With r²SCAN with HSE06 band edges, we obtain for the point defect C_As in CuAu-ordered Ga2AsP (P-4m2) (under the most favorable growth conditions for the defect) a formation energy with Fermi level in mid gap of 1.21 eV.

Calculations on the point defect As_Te in potassium tritelluride (Pnma) (4c site at fractional coordinates (0.38, 0.25, 0.19), growth optimized for forming this defect) with r²SCAN+rVV10 with HSE06 band edges (remark: further charges may be stable) yield a formation energy with Fermi level in mid gap of 0.48 eV.

Calculations on F on O's site in NdGa3(BO3)4 (R32) (site 9e at 0.85 0 0.5, in the growth that favours it most) with r²SCAN with HSE06 band edges (remark: further charges may be stable) yield a formation energy with Fermi level in mid gap of 0.90 eV.

With r²SCAN+rVV10 with HSE06 band edges, we obtain for the point defect v_O in tritin tetroxide (P2_1/c) (4e site, x = 0.23, y = 0.68, z = 0.5, in the growth limit that most favours the defect) (remark: further charges may be stable) a formation energy with Fermi level in mid gap of 1.49 eV.